Calculated properties

With DFT (r2SCAN), we obtain for AcPt₂Ge₂ (space group I4/mmm, no. 139) a calculated band gap E_g of 0.00 eV.